Simulation summary

zirconium vanadium sulfide (Zr₃VS₈) (space group R3̄m) by PBEsol+DMFT → coefficient of the T-linear term in the electronic heat capacity 40.50 mJ/(mol K²)
intermetallic VPd₆Au₂ (space group C2/m), +1.5% shear strain between [001] and [010] by PBEsol+DMFT → coefficient of the T-linear term in the electronic heat capacity 44.325 mJ/(mol K²)
IrAuSn4 (space group P4/mmm) by r2SCAN → distance to the convex hull 27 meV per atom, cohesive energy 4.10 eV per atom, N(EF) 0.35 per eV per atom, bare Sommerfeld coefficient 4.98 mJ/(mol K²), crystal density 10.33 g/cm³, formation energy with SOC -0.170 eV per atom
intermetallic YNi (space group Cmcm) by r2SCAN → distance to the convex hull 0.0 meV per atom, cohesive energy 4.76 eV per atom, N(EF) 0.74 per eV per atom, bare Sommerfeld coefficient 3.50 mJ/(mol K²), crystal density 6.10 g/cm³
ScTiP2 (space group P4/mmm) by PBEsol+DMFT → coefficient of the T-linear term in the electronic heat capacity 5.272 mJ/(mol K²)
amorphous Y₁₁Hf₁₀.₆Al₉.₅La₆.₈O₆₂.₁ by r2SCAN+rVV10 (remark: a learned potential made the glass) → phonon entropy Sph (T = 300 K) 2.45 k_B per atom, ZPE 67.4 meV per atom
intermetallic Y₆Ag₅ (space group Immm) by r2SCAN → distance to the convex hull 70 meV per atom, cohesive energy 3.78 eV per atom, N(EF) 0.72 per eV per atom, bare Sommerfeld coefficient 18.6 mJ/(mol K²), crystal density 6.37 g/cm³
intermetallic La₆AuZn₂ (space group Fmmm) by r2SCAN → distance to the convex hull 28 meV per atom, cohesive energy 3.67 eV per atom, N(EF) 0.83 per eV per atom, bare Sommerfeld coefficient 17.64 mJ/(mol K²), crystal density 6.96 g/cm³, formation energy with SOC -0.350 eV per atom